Calculated properties

At the HSE06 with spin–orbit coupling level, electrons in Ge2 Se1 Te1 (Pmc2_1) shows a 600 K Seebeck coefficient when doped to 1e+18 carriers per cubic centimeter of -120 μV K⁻¹, a 600 K Seebeck coefficient when doped to 1e+19 carriers per cubic centimeter of -312 μV K⁻¹, a 600 K Seebeck coefficient when doped to 1e+20 carriers per cubic centimeter of -148 μV K⁻¹ and a 600 K Seebeck coefficient when doped to 1e+21 carriers per cubic centimeter of -66 μV K⁻¹. According to HSE06 with spin–orbit coupling, holes in Ag5 F8 La1 (I-4m2) (remark: The holes are so heavy that they may hop rather than move in bands, which the calculation assumes) has a 600 K Seebeck coefficient when doped to 1e+18 carriers per cubic centimeter of 802 μV K⁻¹, a 600 K Seebeck coefficient when doped to 1e+19 carriers per cubic centimeter of 604 μV K⁻¹, a 600 K Seebeck coefficient when doped to 1e+20 carriers per cubic centimeter of 405 μV K⁻¹ and a 600 K Seebeck coefficient when doped to 1e+21 carriers per cubic centimeter of 204 μV K⁻¹. According to r2SCAN with spin–orbit coupling, electrons in AgMgVO4 (Pnma) has a 600 K Seebeck coefficient when doped to 1e+18 carriers per cubic centimeter of -794 μV K⁻¹, a 600 K Seebeck coefficient when doped to 1e+19 carriers per cubic centimeter of -596 μV K⁻¹, a 600 K Seebeck coefficient when doped to 1e+20 carriers per cubic centimeter of -400 μV K⁻¹ and a 600 K Seebeck coefficient when doped to 1e+21 carriers per cubic centimeter of -216 μV K⁻¹. At the r2SCAN with spin–orbit coupling level, electrons in Bi1 In1 S2 (R-3m) (remark: The undoped crystal's own electrons and holes change the coefficient by 10 μV/K or more up to 10²¹ per cm³ at 300 K, up to 10²¹ at 600 K and up to 10²¹ at 900 K, and the second set's often at heavier doping and lower temperature too. Those values hang on the overlap, and on giving electrons and holes the same relaxation time. r2SCAN can close a real gap. HSE06 gives these bands no gap) shows a 600 K Seebeck coefficient when doped to 1e+18 carriers per cubic centimeter of -3 μV K⁻¹, a 600 K Seebeck coefficient when doped to 1e+19 carriers per cubic centimeter of -3 μV K⁻¹, a 600 K Seebeck coefficient when doped to 1e+20 carriers per cubic centimeter of -3 μV K⁻¹ and a 600 K Seebeck coefficient when doped to 1e+21 carriers per cubic centimeter of -3 μV K⁻¹. At the r2SCAN with spin–orbit coupling level, holes in K2AgNbS4 (Fddd) shows a 600 K Seebeck coefficient when doped to 1e+18 carriers per cubic centimeter of 710 μV K⁻¹, a 600 K Seebeck coefficient when doped to 1e+19 carriers per cubic centimeter of 512 μV K⁻¹, a 600 K Seebeck coefficient when doped to 1e+20 carriers per cubic centimeter of 316 μV K⁻¹ and a 600 K Seebeck coefficient when doped to 1e+21 carriers per cubic centimeter of 141 μV K⁻¹. At the HSE06 with spin–orbit coupling level, electrons in B6 O18 Sc1 Sr6 Y1 (R-3) shows a 600 K Seebeck coefficient when doped to 1e+18 carriers per cubic centimeter of -674 μV K⁻¹, a 600 K Seebeck coefficient when doped to 1e+19 carriers per cubic centimeter of -477 μV K⁻¹, a 600 K Seebeck coefficient when doped to 1e+20 carriers per cubic centimeter of -290 μV K⁻¹ and a 600 K Seebeck coefficient when doped to 1e+21 carriers per cubic centimeter of -136 μV K⁻¹. At the HSE06 with spin–orbit coupling level, holes in MgMoO4·H2O (P-1) (remark: The holes are so heavy that they may hop rather than move in bands, which the calculation assumes) shows a 600 K Seebeck coefficient when doped to 1e+18 carriers per cubic centimeter of 850 μV K⁻¹, a 600 K Seebeck coefficient when doped to 1e+19 carriers per cubic centimeter of 652 μV K⁻¹, a 600 K Seebeck coefficient when doped to 1e+20 carriers per cubic centimeter of 453 μV K⁻¹ and a 600 K Seebeck coefficient when doped to 1e+21 carriers per cubic centimeter of 255 μV K⁻¹. At the r2SCAN with spin–orbit coupling level, holes in Cr2 O8 Zr1 (P-3m1) shows a 600 K Seebeck coefficient when doped to 1e+18 carriers per cubic centimeter of 848 μV K⁻¹, a 600 K Seebeck coefficient when doped to 1e+19 carriers per cubic centimeter of 649 μV K⁻¹, a 600 K Seebeck coefficient when doped to 1e+20 carriers per cubic centimeter of 451 μV K⁻¹ and a 600 K Seebeck coefficient when doped to 1e+21 carriers per cubic centimeter of 254 μV K⁻¹.